DFT results

Calculations on Heusler MnCo2Sn with HSE12s (remark: doubtful) yield a volume of the conventional unit cell (16 atoms) of 256.8 Å³.
With r²SCAN, we obtain for YNiC in I41md a volume of the conventional unit cell (12 atoms) of 160.1 Å³.
Calculations on ScHfTaO6 in P-31c with SevenNet-0 (machine-learned potential) yield a volume of the conventional unit cell (18 atoms) of 221.6 Å³.
Calculations on TlOCN in Ima2 with r²SCAN yield a volume of the conventional unit cell of 283.7 Å³ and a number of formula units Z of 4.
Calculations on scheelite-type SmAsO4 with r²SCAN yield a volume of the conventional unit cell of 295.7 Å³ and a number of formula units Z of 4.
Calculations on Al3BC in P63/mmc with r²SCAN yield a volume of the conventional unit cell of 123.1 Å³ and a number of atoms in the cell of 10.
Calculations on K5AgO2S in P4/mmm with PBEsol yield a volume of the conventional unit cell of 243.5 Å³, a number of formula units Z of 1 and a volume per atom of 27.06 Å³.
With r2SCAN+rVV10, we obtain for SnNb2AsO7F in Pc a volume of the conventional unit cell (Z = 2) of 326.6 Å³ and a volume per atom of 13.61 Å³.
With LDA, we obtain for BaPdO3 in P63/mmc a volume of the conventional unit cell (10 atoms) of 141.3 Å³.
With WC, we obtain for Y2AlSi in Amm2 a volume of the conventional unit cell of 182.5 Å³ and a number of formula units Z of 2.
With r²SCAN, we obtain for ScNi2Ge2Si in I4/mmm a volume of the conventional unit cell of 360.0 Å³, a number of atoms in the cell of 24 and a volume per atom of 15.00 Å³.
With HISS+SOC, we obtain for La2Ni3Ge in P-6m2 a volume of the conventional unit cell (6 atoms) of 120.2 Å³.